When GdMn2Si2 (space group #139) is calculated with optPBE-vdW, the cell volume V is 159.6 Å³ and the number of atoms in the cell is 10.

When Cd4Mn2S3Se3 (space group P3m1) is calculated with PET-OMat-S (machine-learned potential), the volume of the unit cell is 319.0 Å³ and the number of atoms in the cell is 12.

We ran GGA-PBEsol on Ca10SeSTe8 (space group #21) and found that its unit cell volume is 1424 Å³, its number of formula units Z is 2 and its volume per atom is 35.59 Å³.

When Be2Hg2Se3Te (space group #8) is calculated with PET-OMat-S (machine-learned potential), the unit cell volume is 396.5 Å³, the number of atoms in the cell is 16 and the volume per atom is 24.78 Å³.

We ran r²SCAN on Cr4Ni (space group #69) and found that its unit cell volume (Z = 4) is 222.5 Å³ and its volume per atom is 11.13 Å³.

We ran GGA-PBEsol on Zr2AgAl (space group Pmm2) and found that its unit cell volume is 76.12 Å³, its number of formula units Z is 1 and its volume per atom is 19.03 Å³.

We ran r²SCAN on RhCo3 (space group #221) (remark: doubtful) and found that its unit cell volume (Z = 1) is 47.56 Å³.

We ran r²SCAN+rVV10 on Hf2Ti3N4 (space group #164) and found that its volume of the unit cell (9 atoms) is 102.5 Å³.

When Tl2CuVSe4 (space group C2221) is calculated with r²SCAN+rVV10, the unit cell volume (32 atoms) is 822.7 Å³.

When AlIn2N3 (space group #9) is calculated with GGA-PBEsol, the unit-cell volume is 326.1 Å³ and the number of formula units Z is 4.

We ran MACE-MPA-0+D3(BJ) (machine-learned potential) on Hf2N2S (space group Immm) and found that its unit cell volume (Z = 2) is 164.1 Å³.

When Sr2CoRuO6 (space group #36) is calculated with r²SCAN+U, the unit cell volume is 487.2 Å³ and the number of atoms in the cell is 40.

When Hf5GeN8 (space group #166) is calculated with PET-OMat-S+D3(BJ) (machine-learned potential), the conventional cell volume (hexagonal axes) is 532.1 Å³ and the number of atoms in the cell is 42.

We ran vdW-DF-cx on Sc2Mg2N (space group P-3m1) and found that its volume of the unit cell is 185.2 Å³ and its number of formula units Z is 2.

We ran r²SCAN+U on CaCrO2 (space group #123) and found that its volume of the unit cell is 48.48 Å³ and its number of atoms in the cell is 4.

When Ni3Pb (space group #194) is calculated with MS-B86bl, the volume of the conventional unit cell (Z = 2) is 106.5 Å³.

When Pb8S3Se5 (space group #10) is calculated with LDA, the unit-cell volume is 435.1 Å³ and the number of atoms in the cell is 16.

When CaBi3O4Br3 (space group #107) is calculated with r²SCAN+rVV10, the cell volume (22 atoms) is 438.5 Å³ and the volume per atom is 19.93 Å³.

We ran r²SCAN+rVV10 on CoMnSe3 (space group #1) and found that its unit cell volume is 1484 Å³ and its number of atoms in the cell is 80.

When Sr2Ni3CuSn4 (space group #115) is calculated with r²SCAN, the volume of the unit cell is 209.9 Å³ and the number of formula units Z is 1.

When Ag3H2F (space group #139) is calculated with HSE, the volume of the conventional unit cell is 165.3 Å³ and the number of formula units Z is 2.

When ScAl6GaN8 (space group P3m1) is calculated with GGA-PBEsol, the volume of the conventional unit cell is 176.3 Å³ and the number of atoms in the cell is 16.

We ran r²SCAN on Sc3PdGa2 (space group #123) and found that its unit cell volume (6 atoms) is 110.4 Å³.

When LiGaSn2O6 (space group #146) is calculated with SevenNet-0 (machine-learned potential), the unit cell volume (hexagonal axes, Z = 3) is 341.5 Å³.

We ran r²SCAN on NaCo3CrS5 (space group #166) and found that its unit cell volume (hexagonal axes) is 1081 Å³ and its number of formula units Z is 6.

We ran LDA on fluorite zirconia and found that its volume of the conventional unit cell (Z = 4) is 125.5 Å³ and its volume per atom is 10.46 Å³.

When K3LiPu2Se6 (space group #12) is calculated with r²SCAN+rVV10, the cell volume V is 685.7 Å³, the number of formula units Z is 2 and the volume per atom is 28.57 Å³.

We ran Stillinger-Weber (force field) on CdHg3S3Te (space group #31) and found that its unit cell volume is 431.8 Å³ and its number of formula units Z is 2.

We ran GGA-PBEsol on CsCu2Cl3 (space group #63) and found that its conventional cell volume (Z = 4) is 596.5 Å³.

When NiPd6Au (space group #123) is calculated with r²SCAN, the cell volume V is 118.5 Å³ and the number of atoms in the cell is 8.

When TaPd (space group #129) is calculated with r²SCAN, the unit-cell volume (Z = 2) is 65.55 Å³.

We ran r²SCAN on D019 WIr3 and found that its volume of the unit cell (Z = 2) is 115.5 Å³ and its volume per atom is 14.44 Å³.